Computed values

| formula | space group | method | result |
|---|---|---|---|
| Zr2Zn3 | Fdd2 | PET-OMat-S (machine-learned potential) | unit cell volume (Z = 8) 719.9 Å³; volume per atom 18.00 Å³ |
| tetragonal Mg2Ga2Al | P4/mbm | PBEsol | unit cell volume 188.9 Å³; number of atoms in the cell 10 |
| 2H-zinc sulfide | - | rVV10 | unit cell volume 81.36 Å³; number of atoms in the cell 4 |
| tetragonal hafnium oxysulfide | P-4m2 | PBE+D3(BJ) | unit cell volume (Z = 2) 115.2 Å³ |
| orthorhombic CsRb2Mg12As9 | Cmmm | PBEsol | unit cell volume (Z = 2) 1246 Å³; volume per atom 25.96 Å³ |
| rhombohedral CsGeBr3 | R3m | PET-MAD-S 1.6+D3(BJ) (machine-learned potential) | unit cell volume (hexagonal axes, Z = 3) 527.9 Å³ |
| 1T-palladium disulfide | P-3m1 | r2SCAN+D3(BJ) | unit cell volume 52.01 Å³; number of atoms in the cell 3 |
| rhombohedral SrZnGe2O6 | R-3 | MACE-MPA-0 (machine-learned potential) | unit cell volume (hexagonal axes, Z = 3) 410.4 Å³ |
| Au | Fm-3m | PBEsol | unit cell volume 67.82 Å³; number of atoms in the cell 4; volume per atom 16.95 Å³ |
| rhombohedral GaAl3BAs5 | R3m | PBEsol | unit cell volume (hexagonal axes, Z = 3) 632.1 Å³ |
| tetragonal Sr4MnSn3O12 | P4/mmm | PBE+U | unit cell volume (Z = 1) 268.8 Å³; volume per atom 13.44 Å³ |
| trigonal LiPd2Ni9 | P-3m1 | r2SCAN+rVV10 | unit cell volume 135.5 Å³; number of atoms in the cell 12 |
| hexagonal Hf6Se5S | P-62m | r²SCAN | unit cell volume (12 atoms) 226.0 Å³ |
| monoclinic CdZn3S2Se2 | Cm | r2SCAN+D4 | unit cell volume (16 atoms) 356.1 Å³; volume per atom 22.25 Å³ |
| Cd4S3Se | P3m1 | Stillinger-Weber (force field) | unit cell volume 204.2 Å³; number of atoms in the cell 8; volume per atom 25.52 Å³ |
| Ge4SiC | P3m1 | PBEsol | unit cell volume 111.0 Å³; number of formula units Z 1 |
| rhombohedral Mn3FeSi4 | R3 | r²SCAN | unit cell volume (hexagonal axes) 278.4 Å³; number of atoms in the cell 24 |
| cubic RbF3 | P213 | r²SCAN | unit cell volume 316.3 Å³; number of formula units Z 4 |
| PdRhRu12 | P2/m | HSE06 | unit cell volume (14 atoms) 187.4 Å³ |
| Hf3ZrN | Cm | LDA | unit cell volume (20 atoms) 355.4 Å³; volume per atom 17.77 Å³ |
| Ba2IrNiO6 | Fm-3m | HSE06 | unit cell volume (Z = 4) 518.7 Å³; volume per atom 12.97 Å³ |
| hexagonal CuMo2Te2I | P-6m2 | r²SCAN | unit cell volume (Z = 3) 590.6 Å³; volume per atom 32.81 Å³ |
| rhombohedral Pb6Si3C | R3m | PET-MAD-S 1.6 (machine-learned potential) | unit cell volume (hexagonal axes, 30 atoms) 902.3 Å³ |
| orthorhombic sodium bismuth sulfide | Fdd2 | PBEsol | unit cell volume 734.4 Å³; number of atoms in the cell 32 |